Q: What does rev-vdW-DF2 give for a 2D sheet of Ge2 S1 Se1 (space group Pmc2₁, No. 26) (2 layers)?
A: The cleavage energy Ecl is 0.51 J m-2.

Q: What does MACE-MPA-0+D3(BJ) (machine-learned potential) give for a 2D sheet of S3 Sc2 (space group P3̄m1, No. 164) (3 layers)?
A: The cleavage energy Ecl is 0.33 J m-2.

Task: estimate the PET-OMAD-S+D3(BJ) (machine-learned potential) result for a sheet of β-InSe (space group P63/mmc) (2 layers).
Answer: cleavage energy Ecl 0.50 J m-2

Q: What does SevenNet-l3i5+D3(BJ) (machine-learned potential) give for a 2D sheet of Ba1 I1 Pb1 (space group R3̄m, No. 166) (2 layers)?
A: The cleavage energy Ecl is 0.17 J m-2.

Q: What does PET-OMat-S+D3(BJ) (machine-learned potential) give for a sheet of ZrGeSSe3 (space group Cmc21) (2 layers)?
A: The cleavage energy Ecl is 0.44 J m-2.

Q: What does rVV10 give for a 2D sheet of Hf1 S3 Se3 Sn2 (space group R3, No. 146) (3 layers)?
A: The cleavage energy Ecl is 0.38 J m-2.

Q: What does rVV10 give for a sheet of InTe (space group R-3m) (1 layer)?
A: The cleavage energy Ecl is 0.32 J m-2.

Q: What does r2SCAN+D3(BJ) give for a 2D sheet of Hf1 Nb1 S6 Sn1 (space group P312, No. 149) (2 layers)?
A: The cleavage energy Ecl is 0.34 J m-2.

Task: estimate the rev-vdW-DF2 result for a 2D sheet of orthorhombic Sb₂S₃ (2 layers).
Answer: cleavage energy Ecl 0.51 J m-2

Q: What does r2SCAN+rVV10 give for a 2D sheet of P1 Pd1 S1 (space group Pbcn, No. 60) (1 layer)?
A: The cleavage energy Ecl is 0.47 J m-2.

Q: What does r2SCAN+D3(BJ)-ATM give for a 2D sheet of As1 Nb1 O4 (space group P1̄, No. 2) (1 layer)?
A: The cleavage energy Ecl is 0.20 J m-2.

Task: estimate the rev-vdW-DF2 result for a 2D sheet of Br2 Pb2 S1 (space group Cmcm, No. 63) (2 layers).
Answer: cleavage energy Ecl 0.45 J m-2

Q: What does rev-vdW-DF2 give for a 2D sheet of Ni1 P1 Se3 (space group R3̄, No. 148) (1 layer) (remark: not the ground state)?
A: The cleavage energy Ecl is 0.33 J m-2.

Q: What does HSE06+D3 give for a 2D sheet of Al1 Cd1 Cl4 (space group P1̄, No. 2) (1 layer)?
A: The cleavage energy Ecl is 0.11 J m-2.

Q: What does rVV10 give for a 2D sheet of Hf2 Pt3 S7 Se3 (space group Cm, No. 8) (2 layers)?
A: The cleavage energy Ecl is 0.41 J m-2.